Simulation summary

[revTPSS] intermetallic Ta3NbRu4 (I4/mmm), uniaxial [110] strain of +1.6%: average DOS within approximately ±0.2 eV of the Fermi level = 0.858 states/eV per atom
[r2SCAN+rVV10] thallium mercury bromide Tl4HgBr6 (P4/mnc): one-dimensional rms displacement of Tl atoms at 0 K = 0.049 Å, one-dimensional rms displacement of Hg atoms at 0 K = 0.048 Å, one-dimensional rms displacement of Br atoms at 0 K = 0.054 Å
[PBE0@PBE] KAsHf2O6 (Amm2), at 3 GPa: computed energy gap = 5.8 eV
[r2SCAN+U] NiBa2PoO6 (C2/m): ΘCW = -116 K
[r2SCAN+rVV10] PbFr2Br2Cl2 (I4/mmm): shear modulus G = 6.8 GPa, tensile modulus = 18.1 GPa, Poisson's ratio σ = 0.34, volumetric mass density = 5.10 g/cm³, incompressibility K = 18.9 GPa, Ranganathan–Ostoja-Starzewski anisotropy index = 5.0
[AM05] intermetallic TiCo2Ni (P4/mmm): volume = 11 Å³/atom
[DFT (r2SCAN)] Lu2O4 (C2/m): εs = 11
[DFT (r2SCAN)] Ge7Si9 (Pm): convex hull distance ΔE_hull = 9 meV atom⁻¹, cohesive energy = 4.31 eV/atom, volumetric mass density = 3.73 g/cm³
[DFT (r2SCAN)] aluminum zirconium nitride AlZr6N4 (Cmcm): mean atoms-in-molecules (AIM) basin volume for Al = 23.3 Å^3, mean atoms-in-molecules (AIM) basin volume for Zr = 14.0 Å^3, mean atoms-in-molecules (AIM) basin volume for N = 12.8 Å^3
[DFT (r2SCAN)] wurtz-stannite ZnAg2SiS4: refractive index for polarisation parallel to the a-axis = 2.349, refractive index nb (E ∥ b) = 2.432, n (E ∥ c) = 2.450
[DFT (r2SCAN)] intermetallic BaAg5 (P6/mmm): NN Ag–Ag separation = 2.84 Å, shortest Ba–Ag distance = 3.39 Å
[DFT (r2SCAN)] intermetallic BaCa2Pd2 (C2/m): width of the hyperbolic region = 0.00 eV, mean ε2 over 800–2500 nm (interband only, no Drude term) = 26
[r2SCAN+rVV10 shifted to the HSE06 gap] potassium thallium indium chloride K2TlInCl6 (R3): lowest photon energy with direct absorption coefficient α_dir ≥ 1 μm⁻¹ = 4.30 eV, computed absorption onset energy minus bandgap = 0.36 eV, lowest photon energy with direct absorption coefficient α_dir ≥ 10 μm⁻¹ = 4.31 eV, α at 589 nm (direct transitions only) = 0.00 per μm, ideal solar cell efficiency for a 0.5 μm thick absorber with direct absorption only = 0.0 %
[r2SCAN+rVV10] rubidium bismuth indium telluride Rb2BiInTe4 (I-42m): density of states effective mass for electrons = 3.4 m₀, effective density of states in the conduction band at 300 K = 1.6e+20 per cm³, energy separation to the next conduction band = 0.44 eV, hole effective mass mp* = 0.53 m₀, hole DOS mass mdh = 1.1 m₀, 300 K effective density of valence-band states NV = 2.7e+19 per cm³
[r2SCAN with HSE06 band edges] indium molybdenum oxide In2MoO6 (P4_2/mnm), vanadium-for-In substitution (remark: further charges may be stable; Its formation energy is below zero at every Fermi level, so either the crystal takes up this defect in bulk, or a competing phase that would limit it isn't listed): double donor level (+2/+1) above Ev = 2.11 eV
[rVV10] 1T-PtSe2 (P-3m1), +1.5% uniaxial strain along [11-20], other dimensions held (remark: without LO-TO splitting): maximum zone-center phonon frequency (no LO-TO splitting) = 204 cm^-1
[r2SCAN + spin-orbit coupling] PtGeS3 (C2/m), positive charge carriers (holes): S at carrier concentration 1e+18 cm⁻³ and T = 600 K = 613 μV/K, S at carrier concentration 1e+19 cm⁻³ and T = 600 K = 415 μV/K, S at carrier concentration 1e+20 cm⁻³ and T = 600 K = 224 μV/K
[DFT (r2SCAN)] barium tantalum oxide BaTa2O6 (C2/m): mean atoms-in-molecules (AIM) basin volume for Ba = 25.3 Å^3, mean atoms-in-molecules (AIM) basin volume for Ta = 9.6 Å^3, mean atoms-in-molecules (AIM) basin volume for O = 16.1 Å^3
[r2SCAN + spin-orbit coupling] HgCdS2 (P3m1), electrons (remark: The undoped crystal's own electrons and holes change the coefficient by 10 μV/K or more up to 10¹⁸ per cm³ at 900 K, and the second set's often at heavier doping and lower temperature too. Those values hang on the gap, and on giving electrons and holes the same relaxation time. r2SCAN usually makes a gap too narrow. HSE06 gives these bands a gap of 1.17 eV): S at carrier concentration 1e+18 cm⁻³ and T = 600 K = -276 μV/K, S at carrier concentration 1e+19 cm⁻³ and T = 600 K = -117 μV/K
[DFT (r2SCAN)] intermetallic Y2Zn2Sn (Cmmm): interband imaginary permittivity ε″ at 0.5 eV = 45, interband imaginary permittivity ε″ at 0.75 eV = 23, interband imaginary permittivity ε″ at 1 eV = 15, interband imaginary permittivity ε″ at 1.25 eV = 22, interband imaginary permittivity ε″ at 1.5 eV = 19, interband imaginary permittivity ε″ at 2 eV = 19
[hybrid DFT (HSE06)] Hf2ZrO6 (P42/mnm): computed minimum direct band gap = 5.52 eV, volumetric mass density = 7.94 g/cm³, formation energy ΔEcp relative to the most competing phases = 39 meV atom⁻¹
[DFT (r2SCAN)] platinum bismuth selenide Pt3Bi2Se2 (I2_13) (remark: has imaginary modes; without LO-TO splitting): maximum zone-center phonon frequency (no LO-TO splitting) = 223 cm^-1
[hybrid DFT (HSE06)] indium chromium sulfide In7Cr9S24 (Cm): computed energy gap = 1.5 eV
[hybrid DFT (HSE06)] chromium plutonium sulfide CrPuS3 (Pnma): computed minimum direct band gap = 0.79 eV
[hybrid DFT (HSE06)] vanadium tantalum carbide V2TaC2 (C2/c): Debye temperature derived from elastic moduli = 571.0 K
[r2SCAN+U] W2SnMnLi4O12 (P1): magnetic polarization J = 0.18 T
[r2SCAN+rVV10] barium bismuth antimonide Ba8Bi3Sb2 (Cmmm): magnetic polarization J = 0.018 T, spin polarization at the Fermi level = 49 %
[hybrid DFT (HSE06)] intermetallic ZrSc2Al9 (P-3m1) (remark: doubtful: it includes the strain energy of another functional's geometry): formation energy = -0.5 eV/atom
[HSE06+D3] PON9 (P2_1/c): computed minimum direct band gap = 5.61 eV, volumetric mass density = 1.83 g/cm³, formation energy ΔEcp relative to the most competing phases = 684 meV atom⁻¹
[Boltzmann transport at a constant relaxation time (r2SCAN's bands fitted to HSE06's, without spin-orbit coupling)] K3SbTe3 (P2_13), temperature: 600, bands: hse06, doping: 21: thermoelectric power for 10²¹ electrons/cm³ at 600 K assuming a constant relaxation time = -123 μV/K, conductivity mass for n-type doping of 10²¹ cm⁻³ at 600 K = 9.13 m₀, electron complexity factor at 600 K and n = 10²¹ cm⁻³ = 0.1, power factor S²σ at optimal electron doping at 600 K for a relaxation time of 10 fs = 6.2 μW/(cm K²), (S²σ)_max for electron doping along the highest-PF axis (CRTA, τ = 10 fs, T = 600 K) = 6.2 μW/(cm K²), thermoelectric power factor (PF) anisotropy ratio, best/worst axis, with electron doping optimized for the best axis (T = 600 K) = 1.0
[DFT (r2SCAN)] zinc iridium tantalum oxide ZnIrTaO6 (P4_2nm): K/μ = 2.41, longitudinal speed of sound = 6.09 km/s, transverse sound velocity = 3.15 km/s, average speed of sound = 3.52 km/s, Debye characteristic temperature = 470 K, κ_min = 1.4 W/m-K
[r2SCAN+U] SrNi2F6 (P-31m), (11-20) surface, ending in 2 F over F: Δz of surface F (positive away from the slab center) = -0.13 Å